Simulation summary

Compound & Space group & Functional & Result \\
\hline
Rb2Nb2P2S11 & P21/m & r²SCAN+rVV10 & conventional cell volume 860.9 Å³; number of atoms in the cell 34; volume per atom 25.32 Å³ \\
RuPd4 & I4/m & r²SCAN & volume of the conventional unit cell 148.5 Å³; number of atoms in the cell 10 \\
MnGe & P6/mmm, No. 191 & MACE-MPA-0 (machine-learned potential) & conventional cell volume (Z = 3) 89.84 Å³ \\
Sn4SSe2Te & Pmm2 & WC & unit-cell volume 220.8 Å³; number of formula units Z 1 \\
MnTl2Cl6 & I-4, No. 82 & r²SCAN+U & volume of the unit cell 507.8 Å³; number of atoms in the cell 18 \\
HfSeS & P3m1 & PBE+D3(BJ) & cell volume 139.1 Å³; number of atoms in the cell 6 \\
Fe3Nb2Zr2 & P6/mmm, No. 191 & r²SCAN & volume of the conventional unit cell (Z = 1) 114.2 Å³ \\
α-Sn & Fd-3m, No. 227 & CHGNet 0.3.0 (machine-learned potential) & unit cell volume 294.9 Å³; number of atoms in the cell 8; volume per atom 36.86 Å³ \\
NiCu2Se2 & Ibam, No. 72 & r²SCAN & conventional cell volume (20 atoms) 307.0 Å³; volume per atom 15.35 Å³ \\
TiCaN2 & Pmmn, No. 59 & r²SCAN & volume of the unit cell 106.8 Å³; number of formula units Z 2; volume per atom 13.35 Å³ \\
InCdTiCl6 & P312 & HSE06 & cell volume (Z = 1) 269.8 Å³; volume per atom 29.98 Å³ \\
Al2In4Y3 & C2/m, No. 12 & PBEsol & unit-cell volume (18 atoms) 410.8 Å³ \\
AuIr2Y3 & P4/mmm, No. 123 & BLYP & unit-cell volume 131.8 Å³; number of formula units Z 1 \\
Ga2InAg3Pd3Pt3 & Cmm2, No. 35 & PET-MAD-S 1.6 (machine-learned potential) & conventional cell volume (Z = 2) 381.1 Å³ \\
Li2PbGeS4 & I-42m & rVV10 & volume of the unit cell 342.4 Å³; number of formula units Z 2; volume per atom 21.40 Å³ \\
InCu & P63/mmc & rev-vdW-DF2 & volume of the conventional unit cell (Z = 2) 77.18 Å³ \\
ZrHfO2 & P321, No. 150 & HSE06 & conventional cell volume 150.7 Å³; number of formula units Z 3; volume per atom 12.56 Å³ \\
Mo5As4 & I4/m, No. 87 & PBE & volume of the unit cell 308.5 Å³; number of formula units Z 2; volume per atom 17.14 Å³ \\
Ta7BaO9 & P4/mmm, No. 123 & r²SCAN & cell volume 217.9 Å³; number of formula units Z 1 \\
InCe3Na4S8 & R-3m, No. 166 & r²SCAN & cell volume V (hexagonal axes, 48 atoms) 1151 Å³ \\
Zn2Hg2S3Se & P3m1, No. 156 & PET-OMat-S (machine-learned potential) & unit-cell volume 388.9 Å³; number of atoms in the cell 16 \\
Bi2Pb2Te5 & Cm, No. 8 & PET-OMAD-S (machine-learned potential) & volume of the conventional unit cell (18 atoms) 626.4 Å³ \\
Th2CN & R-3m, No. 166 & r²SCAN & unit-cell volume (hexagonal axes) 220.9 Å³; number of formula units Z 3; volume per atom 18.41 Å³ \\
AlIn4CuSe8 & P-42m, No. 111 & r²SCAN+rVV10 & volume of the unit cell 375.6 Å³; number of atoms in the cell 14 \\